[DFT-PBEsol] monoclinic Hg2GeTe4 (space group C2): unit cell volume (Z = 2) = 444.2 Å³, volume per atom = 31.73 Å³
[OFR2] NbMoB2 (space group Amm2): volume of the conventional unit cell (8 atoms) = 86.00 Å³, volume per atom = 10.75 Å³
[DFT-PBEsol] cubic ZrSc3N4 (space group Pm-3m): unit cell volume = 90.17 Å³, number of atoms in the cell = 8
[HSEsol] tetragonal CdAlCl5 (space group I-4): volume of the unit cell (14 atoms) = 344.0 Å³, volume per atom = 24.57 Å³
[MACE-MPA-0 (machine-learned potential)] Ta2Li (space group P21/m): volume of the unit cell = 105.6 Å³, number of atoms in the cell = 6
[DFT-r2SCAN] triclinic Pa3Mn2 (space group P-1): unit cell volume (15 atoms) = 299.1 Å³
[DFT-r2SCAN] tetragonal Zr5Te4 (space group I4/m): conventional cell volume (18 atoms) = 457.9 Å³
[SevenNet-0 (machine-learned potential)] orthorhombic Ru2Ir3Co (space group Amm2): unit cell volume (12 atoms) = 166.3 Å³
[PBE+D3] B1 zinc monoxide: unit-cell volume = 78.93 Å³, number of atoms in the cell = 8
[SCAN] monoclinic Cu2GeS3 (space group Cc): volume of the conventional unit cell = 436.8 Å³, number of formula units Z = 4
[PET-OMat-S+D3(BJ) (machine-learned potential)] trigonal WSeTe (space group P-3m1): unit-cell volume = 265.9 Å³, number of formula units Z = 4
[r²SCAN+U] rhombohedral Li2CoCrO4 (space group R-3m): volume of the conventional unit cell (hexagonal axes, 24 atoms) = 199.9 Å³
[MACE-MPA-0 (machine-learned potential)] rhombohedral Al2SbAs (space group R3m): volume of the unit cell (hexagonal axes) = 316.2 Å³, number of formula units Z = 3, volume per atom = 26.35 Å³
[SevenNet-0+D3(BJ) (machine-learned potential)] tetragonal ScTiTaO6 (space group P4_2nm): cell volume (Z = 2) = 206.5 Å³, volume per atom = 11.47 Å³
[PBE+D3(BJ)] trigonal ordered GaTe0.25Se0.5S0.25 (space group P3m1): unit cell volume = 200.1 Å³, number of atoms in the cell = 8
[r²SCAN+U] CoAs2O6 (space group P-31m): volume of the unit cell = 89.46 Å³, number of atoms in the cell = 9
[vdW-DF-C09] monoclinic Cs2CaZn2S4 (space group C2/m): conventional cell volume (Z = 2) = 450.0 Å³
[rev-vdW-DF2] orthorhombic ScNbF8 (space group Amm2): unit cell volume (Z = 2) = 241.1 Å³, volume per atom = 12.05 Å³
[DFT-r2SCAN] rhombohedral MgCr3VS8 (space group R3m): volume of the unit cell (hexagonal axes) = 733.2 Å³, number of atoms in the cell = 39
[MACE-MPA-0 (machine-learned potential)] monoclinic HfGeSiO6 (space group P2): unit cell volume (9 atoms) = 164.3 Å³
[PET-MAD-S 1.6+D3(BJ) (machine-learned potential)] ZrPtS4 (space group P2/m): unit cell volume (6 atoms) = 124.6 Å³
[DFT-r2SCAN] K2PbSnF6 (space group P4/mmm): cell volume V (Z = 1) = 210.8 Å³
[DFT-r2SCAN] monoclinic SmZrF7 (space group P2_1/c): conventional cell volume = 569.5 Å³, number of atoms in the cell = 36
[DFT-HSE06] rhombohedral CdSc2O (space group R-3m): cell volume V (hexagonal axes) = 199.9 Å³, number of formula units Z = 3, volume per atom = 16.66 Å³
[PBE+D3(BJ)] trigonal Mo2Se3Te (space group P3m1): conventional cell volume = 124.6 Å³, number of formula units Z = 1
[DFT-r2SCAN] monoclinic Bi2(SeO3)3 (bismuth(III) selenite) (space group P2_1/c): unit-cell volume (56 atoms) = 874.7 Å³
[PET-MAD-S 1.6 (machine-learned potential)] CaSn2S3 (space group P-3m1): unit-cell volume (6 atoms) = 146.8 Å³
[DFT-r2SCAN] Ca9As2S6 (space group P-31m): unit cell volume (Z = 1) = 439.5 Å³
[DFT-PBEsol] orthorhombic CaZr2SeO8 (space group Cmmm): unit cell volume = 288.9 Å³, number of atoms in the cell = 24, volume per atom = 12.04 Å³
[DFT-PBEsol] hexagonal Zr4GaCdC2 (space group P-6m2): conventional cell volume (Z = 1) = 137.8 Å³, volume per atom = 17.23 Å³
[SevenNet-0 (machine-learned potential)] tetragonal Zr4GaSi (space group P4/mcc): volume of the conventional unit cell = 241.3 Å³, number of atoms in the cell = 12, volume per atom = 20.11 Å³
[r²SCAN+rVV10] RhSiS3 (space group R-3): unit cell volume (hexagonal axes) = 550.5 Å³, number of formula units Z = 6